We ran r²SCAN on Sr3Rh7B2 (R-3m) and found that its intensity reflection coefficient at 450 nm is 45 %, its intensity reflection coefficient at 550 nm is 58 %, its intensity reflection coefficient at 633 nm is 64 % and its intensity reflection coefficient at 650 nm is 65 %.

When TiNb3V8 (P3m1) is calculated with r²SCAN, the intensity reflection coefficient at 450 nm is 60 %, the intensity reflection coefficient at 550 nm is 65 %, the intensity reflection coefficient at 633 nm is 64 % and the intensity reflection coefficient at 650 nm is 64 %.

When the Mg-Ni-Pd-Zn compound MgNiPdZn (F-43m) is calculated with r²SCAN, the intensity reflection coefficient at 450 nm is 54 %, the intensity reflection coefficient at 550 nm is 60 %, the intensity reflection coefficient at 633 nm is 56 % and the intensity reflection coefficient at 650 nm is 57 %.

We ran r²SCAN on Y6GeAs5 (C2/m) and found that its intensity reflection coefficient at 450 nm is 31 %, its intensity reflection coefficient at 550 nm is 31 %, its intensity reflection coefficient at 633 nm is 33 % and its intensity reflection coefficient at 650 nm is 33 %.

We ran r²SCAN on the Rh-Pd-In compound Rh4PdIn5 (P4/mmm) and found that its intensity reflection coefficient at 450 nm is 42 %, its intensity reflection coefficient at 550 nm is 45 %, its intensity reflection coefficient at 633 nm is 49 % and its intensity reflection coefficient at 650 nm is 50 %.

When the Cr-Co-Zn compound Cr2Co3Zn (P4/mmm) is calculated with r²SCAN, the intensity reflection coefficient at 450 nm is 60 %, the intensity reflection coefficient at 550 nm is 61 %, the intensity reflection coefficient at 633 nm is 59 % and the intensity reflection coefficient at 650 nm is 59 %.

We ran r²SCAN on the La-Ru-Ag compound La3RuAg2 (Immm) and found that its intensity reflection coefficient at 450 nm is 51 %, its intensity reflection coefficient at 550 nm is 52 %, its intensity reflection coefficient at 633 nm is 59 % and its intensity reflection coefficient at 650 nm is 60 %.

We ran r²SCAN on the Rh-Pt-Sn compound RhPt3Sn4 (P2/m) and found that its intensity reflection coefficient at 450 nm is 54 %, its intensity reflection coefficient at 550 nm is 53 %, its intensity reflection coefficient at 633 nm is 57 % and its intensity reflection coefficient at 650 nm is 58 %.

We ran r²SCAN on triiron aluminide (P4/mmm) and found that its intensity reflection coefficient at 450 nm is 54 %, its intensity reflection coefficient at 550 nm is 54 %, its intensity reflection coefficient at 633 nm is 53 % and its intensity reflection coefficient at 650 nm is 53 %.

When InNbTe2 (indium niobium telluride) (P-6m2) is calculated with r2SCAN+rVV10, the intensity reflection coefficient at 450 nm is 41 %, the intensity reflection coefficient at 550 nm is 39 %, the intensity reflection coefficient at 633 nm is 45 % and the intensity reflection coefficient at 650 nm is 44 %.

When the La-Zn-Al compound La8Zn2Al (C2/m) is calculated with r²SCAN, the intensity reflection coefficient at 450 nm is 66 %, the intensity reflection coefficient at 550 nm is 68 %, the intensity reflection coefficient at 633 nm is 67 % and the intensity reflection coefficient at 650 nm is 67 %.

We ran r²SCAN on Th6Mn23-type Y6Fe23 and found that its intensity reflection coefficient at 450 nm is 51 %, its intensity reflection coefficient at 550 nm is 50 %, its intensity reflection coefficient at 633 nm is 53 % and its intensity reflection coefficient at 650 nm is 53 %.

When ZrV4Mo5 (P4/mmm) is calculated with r²SCAN, the intensity reflection coefficient at 450 nm is 56 %, the intensity reflection coefficient at 550 nm is 61 %, the intensity reflection coefficient at 633 nm is 62 % and the intensity reflection coefficient at 650 nm is 62 %.

We ran r²SCAN on the Ca-Mg-Al compound Ca3MgAl8 (R3m) and found that its intensity reflection coefficient at 450 nm is 64 %, its intensity reflection coefficient at 550 nm is 60 %, its intensity reflection coefficient at 633 nm is 62 % and its intensity reflection coefficient at 650 nm is 63 %.

When Mg3NiAl3Si2 (magnesium nickel aluminum silicide) (P-62m) is calculated with r²SCAN, the intensity reflection coefficient at 450 nm is 59 %, the intensity reflection coefficient at 550 nm is 59 %, the intensity reflection coefficient at 633 nm is 66 % and the intensity reflection coefficient at 650 nm is 66 %.

We ran r²SCAN on Rh3ZnAl2 (P4/mmm) and found that its intensity reflection coefficient at 450 nm is 49 %, its intensity reflection coefficient at 550 nm is 50 %, its intensity reflection coefficient at 633 nm is 51 % and its intensity reflection coefficient at 650 nm is 51 %.

We ran r²SCAN on the Sr-Mg-Au compound SrMg3Au3 (P63/m) and found that its intensity reflection coefficient at 450 nm is 66 %, its intensity reflection coefficient at 550 nm is 76 %, its intensity reflection coefficient at 633 nm is 75 % and its intensity reflection coefficient at 650 nm is 74 %.

We ran r²SCAN on NpMn2Ge2 (I4/mmm) and found that its intensity reflection coefficient at 450 nm is 45 %, its intensity reflection coefficient at 550 nm is 48 %, its intensity reflection coefficient at 633 nm is 49 % and its intensity reflection coefficient at 650 nm is 49 %.

We ran r²SCAN on HoCoSi2 (holmium cobalt silicide) (Cmcm) and found that its intensity reflection coefficient at 450 nm is 40 %, its intensity reflection coefficient at 550 nm is 39 %, its intensity reflection coefficient at 633 nm is 44 % and its intensity reflection coefficient at 650 nm is 46 %.

When the Y-Mg-Au compound Y4MgAu5 (P4/mmm) is calculated with r²SCAN, the intensity reflection coefficient at 450 nm is 37 %, the intensity reflection coefficient at 550 nm is 53 %, the intensity reflection coefficient at 633 nm is 65 % and the intensity reflection coefficient at 650 nm is 66 %.

When the Sr-Mg-Ag compound Sr5MgAg2 (I4/mcm) is calculated with r²SCAN, the intensity reflection coefficient at 450 nm is 63 %, the intensity reflection coefficient at 550 nm is 73 %, the intensity reflection coefficient at 633 nm is 74 % and the intensity reflection coefficient at 650 nm is 73 %.

We ran r²SCAN on Mg2ZrNbN4 (magnesium zirconium niobium nitride) (P2/m) and found that its intensity reflection coefficient at 450 nm is 33 %, its intensity reflection coefficient at 550 nm is 20 %, its intensity reflection coefficient at 633 nm is 13 % and its intensity reflection coefficient at 650 nm is 12 %.

We ran r²SCAN on the Mg-Ir-Al compound MgIrAl5 (P4/mmm) and found that its intensity reflection coefficient at 450 nm is 68 %, its intensity reflection coefficient at 550 nm is 69 %, its intensity reflection coefficient at 633 nm is 67 % and its intensity reflection coefficient at 650 nm is 66 %.

When Ca2Pt2In (Immm) is calculated with r²SCAN, the intensity reflection coefficient at 450 nm is 36 %, the intensity reflection coefficient at 550 nm is 52 %, the intensity reflection coefficient at 633 nm is 52 % and the intensity reflection coefficient at 650 nm is 53 %.